Task: estimate the r2SCAN meta-GGA result for orthorhombic GaLa2Ni9 (#65).
Answer: elastic constant C44 53.0 GPa, elastic constant C55 76.0 GPa and elastic constant C66 44.6 GPa

Task: estimate the r2SCAN+U result for monoclinic Ba3C5Ce2F2O15 (#12).
Answer: elastic constant C11 154 GPa, elastic constant C12 41.9 GPa, elastic constant C13 46.4 GPa, elastic constant C22 149 GPa, elastic constant C23 51.1 GPa and elastic constant C33 98.8 GPa

Task: estimate the r2SCAN meta-GGA result for monoclinic Ba3CuNb2O9 (#12) (remark: elastically unstable).
Answer: elastic constant C46 70.2 GPa

Task: estimate the r2SCAN meta-GGA result for monoclinic Te3Ti2 (#12).
Answer: elastic constant C44 35.6 GPa, elastic constant C55 29.6 GPa, elastic constant C66 39.7 GPa, elastic constant C15 1.1 GPa, elastic constant C25 -2.6 GPa and elastic constant C35 -7.8 GPa

Q: What does r2SCAN meta-GGA give for orthorhombic GeNiTa (#62)?
A: The elastic constant C11 is 337 GPa, the elastic constant C12 is 187 GPa, the elastic constant C13 is 120 GPa, the elastic constant C22 is 306 GPa, the elastic constant C23 is 194 GPa and the elastic constant C33 is 325 GPa.

Q: What does r2SCAN meta-GGA give for monoclinic Ga5Mn2Ti4 (#10)?
A: The elastic constant C55 is 62.3 GPa, the elastic constant C66 is 52.4 GPa, the elastic constant C15 is -15.0 GPa and the elastic constant C25 is 9.5 GPa.

Task: estimate the r2SCAN meta-GGA result for tetragonal As4CuNi3Sr2 (#115).
Answer: elastic constant C11 153 GPa, elastic constant C12 60.9 GPa, elastic constant C13 71.2 GPa, elastic constant C33 153 GPa, elastic constant C44 62.8 GPa and elastic constant C66 38.3 GPa

Task: estimate the r2SCAN meta-GGA result for orthorhombic AsP3Y4 (#65).
Answer: elastic constant C44 50.1 GPa, elastic constant C55 86.3 GPa and elastic constant C66 50.1 GPa

Task: estimate the r2SCAN+rVV10 result for cubic Ag3La3Sb4 (#220).
Answer: elastic constant C11 120 GPa, elastic constant C12 47.6 GPa and elastic constant C44 41.6 GPa

Q: What does r2SCAN+U give for orthorhombic CrCuMnO4 (#74)?
A: The elastic constant C11 is 289 GPa, the elastic constant C12 is 113 GPa, the elastic constant C13 is 150 GPa, the elastic constant C22 is 249 GPa, the elastic constant C23 is 140 GPa and the elastic constant C33 is 251 GPa.

Task: estimate the r2SCAN meta-GGA result for monoclinic Pd3Te4 (#12).
Answer: elastic constant C44 27.1 GPa, elastic constant C55 25.7 GPa, elastic constant C66 20.2 GPa, elastic constant C15 -12.3 GPa, elastic constant C25 -1.1 GPa and elastic constant C35 -1.9 GPa

Q: What does r2SCAN meta-GGA give for trigonal Ba2Cu3NiSi2 (#156)?
A: The elastic constant C11 is 158 GPa, the elastic constant C12 is 55.1 GPa, the elastic constant C13 is 23.9 GPa, the elastic constant C33 is 112 GPa, the elastic constant C44 is 11.5 GPa and the elastic constant C14 is -0.1 GPa.

Q: What does r2SCAN meta-GGA give for CaSc3S4 (Cmmm)?
A: The elastic constant C11 is 165 GPa, the elastic constant C12 is 29.3 GPa, the elastic constant C13 is 86.0 GPa, the elastic constant C22 is 222 GPa, the elastic constant C23 is 28.2 GPa and the elastic constant C33 is 165 GPa.

Q: What does r2SCAN meta-GGA give for orthorhombic MoRu (#65)?
A: The elastic constant C44 is 171 GPa, the elastic constant C55 is 94.6 GPa and the elastic constant C66 is 113 GPa.

Q: What does r2SCAN meta-GGA give for orthorhombic CuFe2Zn (#35)?
A: The elastic constant C11 is 162 GPa, the elastic constant C12 is 148 GPa, the elastic constant C13 is 129 GPa, the elastic constant C22 is 254 GPa, the elastic constant C23 is 59.4 GPa and the elastic constant C33 is 247 GPa.

Task: estimate the r2SCAN meta-GGA result for Sr2SnIrO6 (P21/c).
Answer: elastic constant C11 250 GPa, elastic constant C12 144 GPa, elastic constant C13 133 GPa, elastic constant C22 244 GPa, elastic constant C23 113 GPa and elastic constant C33 283 GPa

Q: What does r2SCAN+rVV10 give for orthorhombic CdMg2Se2Te (#36)?
A: The elastic constant C44 is 12.9 GPa, the elastic constant C55 is 12.8 GPa and the elastic constant C66 is 14.5 GPa.

Task: estimate the r2SCAN meta-GGA result for triclinic AsCaF7 (#2).
Answer: elastic constant C24 2.1 GPa, elastic constant C25 1.2 GPa, elastic constant C26 -20.4 GPa, elastic constant C34 -7.7 GPa, elastic constant C35 -8.0 GPa and elastic constant C36 -2.7 GPa

Q: What does r2SCAN meta-GGA give for tetragonal CaMgSr2 (#139)?
A: The elastic constant C11 is 29.5 GPa, the elastic constant C12 is 6.0 GPa, the elastic constant C13 is 14.0 GPa, the elastic constant C33 is 22.1 GPa, the elastic constant C44 is 12.9 GPa and the elastic constant C66 is 9.6 GPa.

Task: estimate the r2SCAN+U and HSE06 result for CaLaFeMoO6 (Pc).
Answer: elastic constant C46 4.2 GPa

Q: What does r2SCAN meta-GGA give for NbRu6Al5 (Cmmm)?
A: The elastic constant C44 is 128 GPa, the elastic constant C55 is 121 GPa and the elastic constant C66 is 107 GPa.

Q: What does r2SCAN+U give for Ga2CrVO6 (R3)?
A: The elastic constant C15 is 19.1 GPa.

Task: estimate the r2SCAN+U result for monoclinic O5SrTiV (#15) (remark: elastically unstable).
Answer: elastic constant C11 174 GPa, elastic constant C12 74.8 GPa, elastic constant C13 61.0 GPa, elastic constant C22 283 GPa, elastic constant C23 85.9 GPa and elastic constant C33 240 GPa

Q: What does r2SCAN meta-GGA give for KSn(SO4)F (P-1)?
A: The elastic constant C24 is 6.1 GPa, the elastic constant C25 is -1.3 GPa, the elastic constant C26 is -13.5 GPa, the elastic constant C34 is -0.4 GPa, the elastic constant C35 is 2.9 GPa and the elastic constant C36 is 4.5 GPa.

Q: What does r2SCAN meta-GGA give for orthorhombic AlCo2Hf2 (#71)?
A: The elastic constant C44 is 29.8 GPa, the elastic constant C55 is 61.4 GPa and the elastic constant C66 is 77.9 GPa.

Q: What does r2SCAN meta-GGA give for monoclinic Ir2La4Ru (#12)?
A: The elastic constant C11 is 82.8 GPa, the elastic constant C12 is 57.8 GPa, the elastic constant C13 is 47.2 GPa, the elastic constant C22 is 139 GPa, the elastic constant C23 is 65.6 GPa and the elastic constant C33 is 87.0 GPa.

Q: What does r2SCAN meta-GGA give for Mg8Pd2Zn (C2/m)?
A: The elastic constant C44 is 40.5 GPa, the elastic constant C55 is 16.9 GPa, the elastic constant C66 is 33.7 GPa, the elastic constant C15 is -5.7 GPa, the elastic constant C25 is 1.8 GPa and the elastic constant C35 is 5.3 GPa.

Task: estimate the r2SCAN meta-GGA result for Hf2S3 (C2/m).
Answer: elastic constant C44 60.1 GPa, elastic constant C55 67.4 GPa, elastic constant C66 59.9 GPa, elastic constant C15 -26.3 GPa, elastic constant C25 24.1 GPa and elastic constant C35 -4.3 GPa

Q: What does r2SCAN meta-GGA give for PrMgPt (P-62m)?
A: The elastic constant C11 is 106 GPa, the elastic constant C12 is 62.2 GPa, the elastic constant C13 is 70.4 GPa, the elastic constant C33 is 112 GPa and the elastic constant C44 is 33.0 GPa.

Task: estimate the r2SCAN+rVV10 result for trigonal AgTe2Tm (#164).
Answer: elastic constant C11 89.7 GPa, elastic constant C12 40.1 GPa, elastic constant C13 40.3 GPa, elastic constant C33 90.6 GPa, elastic constant C44 19.9 GPa and elastic constant C14 5.5 GPa

Task: estimate the r2SCAN+rVV10 and r2SCAN result for tetragonal In2Se2Te (#109).
Answer: elastic constant C11 38.9 GPa, elastic constant C12 9.6 GPa, elastic constant C13 9.1 GPa, elastic constant C33 30.6 GPa, elastic constant C44 12.8 GPa and elastic constant C66 6.9 GPa

Task: estimate the r2SCAN meta-GGA result for orthorhombic CaGa4Rh (#51).
Answer: elastic constant C11 141 GPa, elastic constant C12 64.6 GPa, elastic constant C13 50.2 GPa, elastic constant C22 133 GPa, elastic constant C23 58.1 GPa and elastic constant C33 133 GPa